Calculated properties

CdCu2GeSe2S2 in C2 by r2SCAN+SOC (remark: The undoped crystal's own electrons and holes change the coefficient by 10 μV/K or more up to 10¹⁸ per cm³ at 600 K and up to 10¹⁹ at 900 K, and the second set's often at heavier doping and lower temperature too. Those values, of which some even have their sign reversed, hang on the gap, and on giving electrons and holes the same relaxation time. r2SCAN usually makes a gap too narrow. HSE06 gives these bands a gap of 1.18 eV) => σ/τ (undoped, best-conducting axis, 300 K) 0.00040 ×10¹⁸ per Ω m s, σ/τ (undoped, best-conducting axis, 600 K) 0.080 ×10¹⁸ per Ω m s, σ/τ (undoped, best-conducting axis, 900 K) 0.56 ×10¹⁸ per Ω m s, second-largest eigenvalue of the σ/τ tensor at zero doping and 300 K 0.00033 ×10¹⁸ per Ω m s, second-largest eigenvalue of the σ/τ tensor at zero doping and 600 K 0.068 ×10¹⁸ per Ω m s, second-largest eigenvalue of the σ/τ tensor at zero doping and 900 K 0.50 ×10¹⁸ per Ω m s
Ag4Cl2IBr in I-4 by DFT-PBEsol => theoretical E_g (direct) 1.025 eV
ordered TiS1.25Te0.75 in Pm by r2SCAN+D3(BJ) => ρ_calc 4.561 g/cc, ⟨d_NN⟩ 2.494 Å, lattice parameter a 6.133 Å, lattice parameter b 3.503 Å, unit-cell edge length c 12.46 Å, cell angle beta (conventional cell) 91.97 °
Sn6Pt2Pd in P-3m1 by DFT-r2SCAN => modulus of elasticity in shear 28.1 GPa, Young's modulus (Y) 77.1 GPa, Poisson's ratio 0.37, ρ_calc 9.84 g/cc, bulk modulus 101 GPa, A^U 0.04
Ga3Pt4HfY2 in P-4m2 by DFT-r2SCAN => imaginary part of the interband dielectric function at 3 eV 9.6, imaginary part of the interband dielectric function at 5 eV 8.9
FeAg2Br4 in I-42m by DFT-HSE06 => theoretical band gap 2.78 eV
Ta2C on top of SiGe(110) by DFT-r2SCAN => γ_int 1.24 J/m^2
ordered Ta1.5Nb0.5O5 in Cm, at 4 GPa by optB88-vdW => theoretical band gap 2.02 eV
a-HfO2-Ta2O5-SiO2 (molar ratio 43.1:19.8:37.1) by DFT-r2SCAN (remark: a learned potential made the glass) => total dielectric constant (electronic + ionic) 11.493
Y2Ir5InGa2 in P4/mbm by DFT-r2SCAN => partial DOS of Y 4d states at E_F per eV and Y atom 0.29, partial DOS of Ir 5d states at E_F per eV and Ir atom 0.43, partial DOS of In 5s states at E_F per eV and In atom 0.038, partial DOS of In 5p states at E_F per eV and In atom 0.34, partial DOS of Ga 4s states at E_F per eV and Ga atom 0.027, partial DOS of Ga 4p states at E_F per eV and Ga atom 0.22
Al3Sc4Y2C3(110) slab in C2/c, top layer Al, then Y, C, Y, Al, Y, C, Sc, Sc and C and, on the other side, top layer Y, then C and Sc by DFT-r2SCAN => γ_avg 1.54 J/m^2, mean tensile surface stress averaged over in-plane directions 0.6 N/m
K2Mn3Cl8 in C2/m by r2SCAN+U+rVV10 => Néel point 5.7 K, mean-field transition temperature T_MF 15 K, Weiss constant θ 8.9 K
Mg2ZrPt9 in P4/mmm by DFT-r2SCAN => partial DOS of Zr 4d states at E_F per eV and Zr atom 0.28, partial DOS of Pt 5d states at E_F per eV and Pt atom 0.79
W2BaO6 in Cmcm, temperature: 300 by DFT-r2SCAN (remark: without scattering by electrons; metallic, and in good metals electrons carry most of the heat; the lattice part leaves out scattering by electrons, so may be too high) => phonon thermal conductivity κ_ph in the direction where it is highest, from the Boltzmann equation with r2SCAN at room temperature 16.06 W/m·K, average lattice thermal conductivity κ_L at room temperature without isotope scattering (Boltzmann transport equation, r2SCAN) 9.65 W/m·K, κ_ph,a (300 K, r2SCAN BTE) 5.73 W/m·K, r2SCAN lattice thermal conductivity κ_L in the b direction at room temperature from the phonon Boltzmann equation 6.89 W/m·K, lattice thermal conductivity along the c axis at room temperature (BTE, r2SCAN) 16.06 W/m·K
SnInCa4P2 in Amm2 by r2SCAN+rVV10 => average imaginary part of the interband relative permittivity (800–2500 nm) 14
MgBr2(0001) [P-3m1]/SnO2(100) [P42/mnm] by r2SCAN+rVV10 with HSE06 band edges => E_v(MgBr2) - E_v(SnO2) 1.17 eV, E_c(MgBr2) - E_c(SnO2) 3.78 eV
Ta3O2 in Aem2 by DFT-r2SCAN => DOS(E_F) 0.049 per eV per atom
FeBa2TeO6 in C2/m by r2SCAN+U (remark: has imaginary modes) => minimum phonon frequency (negative if imaginary) -97 cm⁻¹, highest lattice vibrational frequency 734 cm⁻¹, highest Γ-point LO phonon wavenumber 730 cm⁻¹
TiZrPb2O6 in R3m, N at the O position (NO), site 9b at 0.18 0.82 0.8, in the growth that favours it most by r2SCAN with HSE06 band edges => defect formation energy at mid-gap 2.68 eV
Zn8Rh4Y in I4/mmm by DFT-r2SCAN => worst-axis ρ_0λ 30.3 ×10⁻¹⁶ Ω m²
ZnY2Se4 in Fd-3m by r2SCAN+rVV10 => highest lattice vibrational frequency 252 cm⁻¹, highest Γ-point LO phonon wavenumber 252 cm⁻¹, mean phonon frequency 140 cm⁻¹, Debye temperature from the mean phonon frequency 268 K, largest frequency gap in the phonon band structure 0 cm⁻¹, ZPE 26.0 meV/atom
NbO5As in P4/n by DFT-r2SCAN => C16 3.0 GPa
SbSO in I4/mmm, +2% uniaxial strain along [110] by PET-MAD-S 1.6 (machine-learned potential) => min. optical phonon freq. at Γ (imag. as negative) -95.03 cm⁻¹
Rb2PaMoO6 in I4/mmm by DFT-r2SCAN => net magnetic moment μ 0.00 μ_B/atom
Im-3m Mo(110) on I4/mmm Bi2O2Se(112) by r2SCAN+rVV10 (remark: this method failed a lab check: work of separation) => work of interfacial separation 2.26 J/m^2
W6SrS8 in R-3 by DFT-r2SCAN => density of states at the Fermi level with spin-orbit coupling 0.45 per eV per atom
α-AgSbS2 in C2/c, Sb on Ag's site, site 4e at 0 0.49 0.25, in the growth that favours it most by r2SCAN with HSE06 band edges => formation energy (charge +2, Fermi level at VBM) -0.84 eV, formation energy (charge +1, Fermi level at VBM) 0.36 eV, formation energy (charge 0, Fermi level at VBM) 1.32 eV, formation energy (charge -1, Fermi level at VBM) 2.96 eV, formation energy (charge -2, Fermi level at VBM) 4.61 eV
WTi3GeSi7 in P2, neutral Ge on the Si site (GeSi) (site 7 of 7), 36-atom cell, from the pure elements by DFT-PBEsol => energy of formation 0.50 eV
A15 GaCr3 by HSE06+D3 => spin moment at the Cr site 3.35 μ_B
InGaO3(0001) [P63/mmc]/BAs(111)A [F-43m] stack, fit 2 by r2SCAN+rVV10 => work of interfacial separation 2.61 J/m^2, shortest distance across the interface 1.38 Å, interface dipole potential -0.861 eV
I-42d CuInS2(103) on C2/c Y2MoO6(110) by r2SCAN+rVV10 => work of interfacial separation 0.84 J/m^2, shortest distance across the interface 2.11 Å, interface dipole potential 0.42 eV
Sr2Sb2Se5 in Ima2 by r2SCAN+rVV10 => energy above the ground-state hull 122 meV/atom, atomisation energy per atom 3.66 eV per atom, ρ_calc 4.83 g/cc, formation energy with SOC -1.105 eV per atom